## Hf2Mn (Fd-3m)
r2SCAN results
remark: metallic, and in good metals electrons carry most of the heat
ratio of bulk to shear moduli (K/G): 1.61
P-wave velocity VP: 3.89 km s⁻¹
transverse elastic wave velocity vt: 2.27 km s⁻¹
average elastic wave velocity vm: 2.52 km s⁻¹
Debye temperature: 280 K
minimum lattice contribution to the thermal conductivity: 0.66 W/m-K